Within r2SCAN+rVV10, C3H9Cl4SSb in C2/c is found to have a H 1s-band center vs. VBM (occupied states) of -5.41 eV, an occupation n_3p per S atom of 3.6, an occupation n_3p per Cl atom of 5.5 and a Cl 3p-band center vs. VBM (occupied states) of -2.13 eV.

In4As3P in Pmm2 was studied in r2SCAN+rVV10, where its As 4p-band center vs. VBM (occupied states) equals -2.53 eV, its occupation n_3p per P atom equals 3.8 and its P 3p-band center vs. VBM (occupied states) equals -2.81 eV.

Within r2SCAN+rVV10, the Cs-Ca-Yb-Bi compound Cs2CaYbBi2 in P-4m2 is found to have a Bi 6s-band center vs. VBM (occupied states) of -10.71 eV, an occupation n_6p per Bi atom of 4.5 and a Bi 6p-band center vs. VBM (occupied states) of -2.10 eV.

Within r2SCAN+rVV10, strontium tin telluride (Sr4SnTe5) in I4/mmm is found to have a Te 5p-band center vs. VBM (occupied states) of -1.98 eV.

Within r2SCAN+rVV10, BaLaAuTeSe2 in Cmcm is found to have an Au 5d-band center vs. VBM (occupied states) of -3.89 eV, an occupation n_5s per Te atom of 1.8, a Te 5s-band center vs. VBM (occupied states) of -10.90 eV, an occupation n_5p per Te atom of 4.8, a Te 5p-band center vs. VBM (occupied states) of -2.40 eV and an occupation n_4p per Se atom of 4.9.

RbK2UBr6 in R3 was studied in r2SCAN+U, where its U 5f-band center vs. VBM (occupied states) equals -0.05 eV, its occupation n_4p per Br atom equals 5.6 and its Br 4p-band center vs. VBM (occupied states) equals -3.17 eV.

Within r²SCAN, lithium lutetium arsenide (Li3LuAs2) in P-3m1 is found to have an As 4p-band center vs. VBM (occupied states) of -2.68 eV.

gadolinium telluride (Gd2Te3) in Pnma was studied in r2SCAN+rVV10, where its Te 5p-band center vs. VBM (occupied states) equals -2.43 eV.